Computed values

tetragonal AgInGeSe4 [I-4]; DFT (PBEsol); conventional cell volume (Z = 2) 356.0 Å³; volume per atom 25.43 Å³
monoclinic Ga5PN2As2 [Cm]; PET-OMat-S (machine-learned potential); conventional cell volume 362.5 Å³; number of formula units Z 2